According to PBEsol+U, monoclinic gadolinium nickel oxide GdNiO₂ (space group No. 12) has a strongest infrared line of 288 cm-1, a strongest infrared line's intensity of 748 km/mol, a total infrared intensity of 2199 km/mol and a highest polar longitudinal frequency of 695 cm-1.

At the r2SCAN+U and HSE06 level, O3-NaCrO2 (space group R-3m) shows a strongest infrared line of 460 cm-1, a strongest infrared line's intensity of 1768 km/mol, a total infrared intensity of 2146 km/mol and a highest polar longitudinal frequency of 688 cm-1.

At the r²SCAN level, phenakite (Be₂SiO₄) shows a strongest infrared line of 693 cm-1, a strongest infrared line's intensity of 1278 km/mol, a total infrared intensity of 5909 km/mol and a highest polar longitudinal frequency of 1122 cm-1.

According to r2SCAN+rVV10 and r2SCAN, monoclinic C₆H₅O₃PSn (space group No. 9) has a strongest infrared line of 1045 cm-1, a strongest infrared line's intensity of 744 km/mol, a total infrared intensity of 4731 km/mol and a highest polar longitudinal frequency of 3185 cm-1.

According to r²SCAN, fluoro-tremolite Ca₂Mg₅Si₈O₂₂F₂ has a strongest infrared line of 961 cm-1, a strongest infrared line's intensity of 4586 km/mol, a total infrared intensity of 25821 km/mol and a highest polar longitudinal frequency of 1177 cm-1.

According to r2SCAN+rVV10 and PBEsol+U, orthorhombic barium calcium manganese telluride BaCaMnTe₃ (space group No. 63) has a strongest infrared line of 156 cm-1, a strongest infrared line's intensity of 275 km/mol, a total infrared intensity of 987 km/mol and a highest polar longitudinal frequency of 224 cm-1.

At the r2SCAN and HSE06 level, orthorhombic Eu₂Si₅N₈ (space group No. 31) shows a strongest infrared line of 813 cm-1, a strongest infrared line's intensity of 2588 km/mol, a total infrared intensity of 18675 km/mol and a highest polar longitudinal frequency of 1165 cm-1.

At the r2SCAN and HSE06 level, cubic barium copper tantalum oxide Ba₂CuTaO₆ (space group No. 225) shows a strongest infrared line of 247 cm-1, a strongest infrared line's intensity of 6726 km/mol, a total infrared intensity of 16614 km/mol and a highest polar longitudinal frequency of 655 cm-1.

At the r2SCAN and HSE06 level, rhombohedral gadolinium bismuth oxide GdBiO₃ (space group No. 148) shows a strongest infrared line of 223 cm-1, a strongest infrared line's intensity of 2255 km/mol, a total infrared intensity of 5103 km/mol and a highest polar longitudinal frequency of 611 cm-1.

According to r2SCAN+rVV10 and r2SCAN, orthorhombic cesium yttrium zinc selenide CsYZnSe₃ (space group No. 63) has a strongest infrared line of 148 cm-1, a strongest infrared line's intensity of 466 km/mol, a total infrared intensity of 1163 km/mol and a highest polar longitudinal frequency of 250 cm-1.

According to r2SCAN and PBEsol+U, Mg2ScCr3Se8 (space group R-3m) has a strongest infrared line of 287 cm-1, a strongest infrared line's intensity of 907 km/mol, a total infrared intensity of 4238 km/mol and a highest polar longitudinal frequency of 310 cm-1.

At the r2SCAN+rVV10 and r2SCAN level, rhombohedral gallium telluride Ga₇Te₁₀ (space group No. 155) shows a strongest infrared line of 174 cm-1, a strongest infrared line's intensity of 474 km/mol, a total infrared intensity of 2478 km/mol and a highest polar longitudinal frequency of 246 cm-1.